Simulation summary

Q: What does Boltzmann equation in r2SCAN+rVV10, with Mg's mass set to 112.4 give for CdMg4Se5 (I-4, no. 82) (temperature: 300, mass of: Mg, mass: 112.4)?
A: The share of the lattice thermal conductivity that is tunnelling between modes at 300 K by the Boltzmann equation in r2SCAN, with one element's mass changed is 1.65 %, the share of the heat-carrying phonons' scattering that is by four-phonon collisions at 300 K by the Boltzmann equation in r2SCAN, with one element's mass changed is 17.5 %, the free path beyond which half of the heat is carried at 300 K by the Boltzmann equation in r2SCAN, with one element's mass changed is 191.6 nm, the lattice thermal conductivity along a at 300 K by the Boltzmann equation in r2SCAN, with one element's mass changed is 10.48 W/(m K), the lattice thermal conductivity along b at 300 K by the Boltzmann equation in r2SCAN, with one element's mass changed is 10.48 W/(m K) and the lattice thermal conductivity along c at 300 K by the Boltzmann equation in r2SCAN, with one element's mass changed is 9.40 W/(m K).